DFT results

AgMg2GaSe4 (space group I-42m), temperature: 300 by DFT-PBEsol -> lattice thermal conductivity in its best direction at 300 K by the Boltzmann equation in PBEsol 2.35 W/(m K), mean lattice thermal conductivity with one isotope of each element at 300 K by the Boltzmann equation in PBEsol 2.32 W/(m K), share of the heat-carrying phonons' scattering that is by four-phonon collisions at 300 K by the Boltzmann equation in PBEsol 24.0 %, free path beyond which half of the heat is carried at 300 K by the Boltzmann equation in PBEsol 57.3 nm, lattice thermal conductivity along a at 300 K by the Boltzmann equation in PBEsol 2.35 W/(m K), lattice thermal conductivity along b at 300 K by the Boltzmann equation in PBEsol 2.35 W/(m K)
GaSi2Sb (space group I-42d), temperature: 300 by DFT-PBEsol -> lattice thermal conductivity in its best direction at 300 K by the Boltzmann equation in PBEsol 44.59 W/(m K), mean lattice thermal conductivity with one isotope of each element at 300 K by the Boltzmann equation in PBEsol 44.88 W/(m K), share of the heat-carrying phonons' scattering that is by four-phonon collisions at 300 K by the Boltzmann equation in PBEsol 16.7 %, free path beyond which half of the heat is carried at 300 K by the Boltzmann equation in PBEsol 492.3 nm, lattice thermal conductivity along a at 300 K by the Boltzmann equation in PBEsol 44.59 W/(m K), lattice thermal conductivity along b at 300 K by the Boltzmann equation in PBEsol 44.59 W/(m K)